First-principles data

Nb₄Te₃ (space group R3̄m)
functional: r2SCAN+rVV10
cell volume V (hexagonal axes, Z = 3): 445.0 Å³

NbTiSr₂O₆ (space group P4/mmm)
functional: SevenNet-0 (machine-learned potential)
cell volume V: 130.0 Å³
number of atoms in the cell: 10

Cd2AlPN4 (space group Pmn21)
functional: PBEsol
cell volume V (Z = 2): 191.5 Å³
volume per atom: 11.97 Å³

Pb₃Ni₂IrLa₃ (space group P6̄2m)
functional: PBEsol
cell volume V (Z = 1): 205.0 Å³

Rb6SeI2Cl2 (space group C2/m)
functional: r2SCAN+rVV10
cell volume V (22 atoms): 1023 Å³

HT-PtTiGe
functional: r2SCAN
cell volume V: 186.7 Å³
number of formula units Z: 4

MgCaP₂Se₆ (space group R3̄)
functional: r2SCAN+rVV10
cell volume V (hexagonal axes): 1523 Å³
number of atoms in the cell: 60

Zn₃Zr₂Hf (space group P4/mmm)
functional: r2SCAN
cell volume V (Z = 1): 108.6 Å³

Sn2SiC (space group Cm)
functional: PET-OMAD-S (machine-learned potential)
cell volume V (16 atoms): 342.5 Å³

Na₃La₉O₂₇B₈ (space group P6̄2m)
functional: r2SCAN
cell volume V (47 atoms): 596.4 Å³
volume per atom: 12.69 Å³

AlZnNb₄C₂ (space group P6̄m2)
functional: LDA
cell volume V (Z = 1): 113.8 Å³

SnGe₃Te₄ (space group C2/m)
functional: PBEsol
cell volume V (16 atoms): 432.9 Å³

MoZrSe₃Te (space group P3m1)
functional: vdW-DF-cx
cell volume V: 140.3 Å³
number of atoms in the cell: 6
volume per atom: 23.38 Å³

WGe (space group P4/nmm)
functional: r2SCAN
cell volume V (Z = 2): 60.82 Å³

Hf₄CN₂ (space group I4/mmm)
functional: PET-OMat-S (machine-learned potential)
cell volume V (14 atoms): 190.5 Å³

SnGaPt (space group F4̄3m)
functional: r2SCAN+rVV10
cell volume V: 237.0 Å³
number of formula units Z: 4

CdSrO₂ (space group P3₁21)
functional: r2SCAN+D4
cell volume V (Z = 3): 213.1 Å³
volume per atom: 17.76 Å³

AuZnRbTe₂ (space group Pbcm)
functional: HSE06
cell volume V: 694.0 Å³
number of atoms in the cell: 20
volume per atom: 34.70 Å³

Hf3VP4 (space group P3m1)
functional: SevenNet-l3i5 (machine-learned potential)
cell volume V (8 atoms): 136.2 Å³
volume per atom: 17.02 Å³

BAl₂P₂As (space group P3m1)
functional: r2SCAN
cell volume V: 219.6 Å³
number of formula units Z: 2
volume per atom: 18.30 Å³

RuMg₂Er₂ (space group I4/mmm)
functional: r2SCAN
cell volume V (10 atoms): 230.6 Å³
volume per atom: 23.06 Å³

AlAg₂Mg₂ (space group Immm)
functional: r2SCAN
cell volume V (Z = 2): 191.1 Å³

Al₆NbTa₂ (space group C222)
functional: MACE-MPA-0 (machine-learned potential)
cell volume V (18 atoms): 300.5 Å³

RbTaNb2O8 (space group Cmmm)
functional: r2SCAN+rVV10
cell volume V: 1256 Å³
number of formula units Z: 8
volume per atom: 13.08 Å³